First-principles data

At the HSE06 level, ordered W0.5Mo0.5Pt2 in P4/mmm, #123 shows a cell volume (6 atoms) of 90.55 Å³ and a volume per atom of 15.09 Å³.